Computed values

| crystal | space group | method | result |
|---|---|---|---|
| ordered Cd0.5Zn0.125Hg0.375Se | Cm, No. 8 | PET-MAD-S 1.6 (machine-learned potential) | conventional cell volume 906.8 Å³; number of atoms in the cell 32; volume per atom 28.34 Å³ |
| LiEuF3 | Pm-3m, No. 221 | r2SCAN | unit cell volume (Z = 1) 55.70 Å³ |
| LuNiPb | P-62m | PBEsol | cell volume V 174.4 Å³; number of formula units Z 3 |
| RuFeSe4 | P2/m, No. 10 | MACE-MPA-0 (machine-learned potential) | unit cell volume 107.2 Å³; number of formula units Z 1 |
| Ag | Fm-3m, No. 225 | r2SCAN | conventional cell volume (4 atoms) 69.12 Å³; volume per atom 17.28 Å³ |
| AgCdGaTe3 | I-42d, No. 122 | HSE06+D3 | volume of the conventional unit cell (48 atoms) 1469 Å³ |
| KYbSiS4 | P21 | RPBE | conventional cell volume (14 atoms) 384.7 Å³; volume per atom 27.48 Å³ |
| Be2Zr | P6/mmm, No. 191 | PBEsol | volume of the conventional unit cell (Z = 1) 39.99 Å³ |
| Mo2CSi | Pmn21, No. 31 | r2SCAN | volume of the conventional unit cell 103.3 Å³; number of atoms in the cell 8 |
| K2LaSbTe3S | Pm | PBEsol | cell volume 273.1 Å³; number of formula units Z 1 |
| HfTa2Ga4 | I4/mmm, No. 139 | r2SCAN | volume of the unit cell 234.8 Å³; number of formula units Z 2; volume per atom 16.77 Å³ |
| AgSnGeSe4 | C2, No. 5 | PBEsol | unit-cell volume (14 atoms) 396.3 Å³; volume per atom 28.30 Å³ |
| Ti2PdSi2 | Immm | r2SCAN+SOC | unit cell volume (10 atoms) 149.2 Å³ |
| Ag(C6H4N2)2(NO3) | C2, No. 5 | r2SCAN+rVV10 | cell volume V (58 atoms) 609.6 Å³ |
| Mg2CdS3 | Cmc21, No. 36 | r2SCAN | unit cell volume (Z = 4) 564.7 Å³ |
| YHO2 | Pnma | PBE | cell volume V (Z = 4) 195.9 Å³ |